Calculated properties

| formula | space group | functional | result | experiment |
|---|---|---|---|---|
| NZP-type SrZr4P6O24 | - | r2SCAN meta-GGA | formation energy relative to the convex hull 0.0 meV per atom; cohesive energy Ec 6.26 eV per atom; crystallographic density Dx 3.28 g cm⁻³ | Sr0.5Zr2(PO4)3 (alloy, R-3): density = 3.33 g/cm³ (ceramic, X-ray density, XRD Rietveld refinement) |
| ScZnGaSi | Pmmm | r2SCAN meta-GGA | ΔEf -0.4 eV per atom | - |
| Cu2CeSr2Se5 | #12 | r2SCAN meta-GGA | energy separation ΔE to the next valence band 0.00 eV | - |
| Pt2PdNb | #59 | r2SCAN meta-GGA | Pd quadrupolar coupling magnitude 125 MHz; highest Pd NQR frequency 36.8 MHz | - |